Computed values

According to PBE, tetragonal Ca₂ZnN₂ [I4/mmm, no. 139] has a cell volume V of 162.9 Å³ and a number of formula units Z of 2. At the r2SCAN level, orthorhombic ScPt [Cmcm, no. 63] shows a cell volume V (Z = 4) of 148.6 Å³. At the r²SCAN+rVV10 level, Ba5In3 [I4/mcm] shows a unit-cell volume of 1436 Å³ and a number of formula units Z of 4. At the PET-OMAD-S+D3(BJ) (machine-learned potential) level, orthorhombic LaTiTaO₆ [Pna2₁, no. 33] shows a cell volume V (Z = 4) of 448.3 Å³ and a volume per atom of 12.45 Å³. At the PBEsol level, tetragonal ordered Y₃Ru₂Zn₀.₅Cd₀.₅ [P4/mmm, no. 123] shows a cell volume V of 490.5 Å³, a number of atoms in the cell of 24 and a volume per atom of 20.44 Å³. According to PET-OMat-S (machine-learned potential), orthorhombic GaAl₂BN₄ [Imm2, no. 44] has a unit-cell volume of 166.0 Å³, a number of atoms in the cell of 16 and a volume per atom of 10.37 Å³. According to r2SCAN, cubic GaGeBi₂ [Fm3̄m, no. 225] has a conventional cell volume of 401.5 Å³ and a number of atoms in the cell of 16. According to PET-MAD-S 1.6 (machine-learned potential), tetragonal GaAl₃As₂Sb₂ [P4̄m2, no. 115] has a volume of the unit cell of 207.4 Å³ and a number of formula units Z of 1. According to HSE06, orthorhombic Mg₂VO₃ [Immm, no. 71] has a unit-cell volume of 114.1 Å³, a number of atoms in the cell of 12 and a volume per atom of 9.508 Å³. At the HSE06+D3 level, sulvanite Cu₃NbSe₄ shows a unit cell volume of 171.8 Å³ and a number of formula units Z of 1. According to PBEsol, hexagonal MgHfB₄ [P6/mmm, no. 191] has a cell volume (6 atoms) of 58.26 Å³. According to PBE, Pb2SSe [P4mm] has a unit cell volume of 115.1 Å³ and a number of formula units Z of 1. At the r²SCAN+D4 level, monoclinic Sb₃Se₂ [C2/m, no. 12] shows a unit cell volume of 580.8 Å³ and a number of atoms in the cell of 20. At the r2SCAN level, cubic HfRuCoAl [F4̄3m, no. 216] shows a unit-cell volume of 228.4 Å³ and a number of atoms in the cell of 16. At the r²SCAN+rVV10 level, orthorhombic NbP₂Se₇ [F222, no. 22] shows a conventional cell volume (Z = 8) of 2137 Å³. At the r2SCAN level, monoclinic Sr(OH)Br [C2/m, no. 12] shows a volume of the unit cell (16 atoms) of 332.3 Å³. According to HSE06, MgCd4Se3Te2 [R3m] has a volume of the conventional unit cell (hexagonal axes) of 929.1 Å³ and a number of atoms in the cell of 30. At the PBE level, orthorhombic perovskite BaTiO₃ shows a volume of the conventional unit cell of 134.7 Å³ and a number of formula units Z of 2. According to MEAM (force field), hexagonal CoMn [P6̄m2, no. 187] has a unit cell volume (2 atoms) of 22.97 Å³. According to PBE, Ca2MgSi3N6 [P1] has a unit cell volume of 144.1 Å³, a number of formula units Z of 1 and a volume per atom of 12.01 Å³. According to PBE, hexagonal Ge₃Sb₄ [P6₃/m, no. 176] has a volume of the unit cell of 483.8 Å³ and a number of atoms in the cell of 14. According to GFN1-xTB (tight binding), monoclinic Sn₂Si₄CGe₅ [Cm, no. 8] has a unit-cell volume of 520.4 Å³, a number of atoms in the cell of 24 and a volume per atom of 21.68 Å³. According to PET-OMat-S+D3(BJ) (machine-learned potential), trigonal ordered Hg₀.₂₅Zn₀.₇₅S₀.₇₅Se₀.₂₅ [P3m1, no. 156] has a unit cell volume of 174.1 Å³ and a number of atoms in the cell of 8. According to r²SCAN+rVV10, 1T-Lu₂CCl₂ has a unit cell volume (5 atoms) of 100.4 Å³ and a volume per atom of 20.08 Å³. According to PET-OMat-S (machine-learned potential), tetragonal ZnTaNi₂ [P4/mmm, no. 123] has a unit cell volume (Z = 1) of 52.82 Å³ and a volume per atom of 13.20 Å³. At the vdW-DF2 level, hexagonal Ga₃P₂As [P6₃mc, no. 186] shows a volume of the unit cell (Z = 2) of 285.3 Å³. At the MACE-MPA-0 (machine-learned potential) level, cubic Ni₂CuAg [F4̄3m, no. 216] shows a unit-cell volume (16 atoms) of 207.8 Å³. According to r2SCAN, hexagonal CsMgF₃ [P6₃/mmc, no. 194] has a unit-cell volume (10 atoms) of 177.5 Å³. According to r²SCAN+rVV10, B1 HoS has a volume of the conventional unit cell (8 atoms) of 162.6 Å³. At the GFN1-xTB (tight binding) level, zinc blende Si₀.₅Ge₀.₅ [F4̄3m, no. 216] shows a conventional cell volume of 185.1 Å³ and a number of atoms in the cell of 8. At the r2SCAN level, hexagonal PtAuInBi [P6̄m2, no. 187] shows a conventional cell volume of 182.2 Å³ and a number of atoms in the cell of 8. According to r2SCAN, Na2CrO4 [Cmcm] has a unit cell volume (28 atoms) of 378.6 Å³.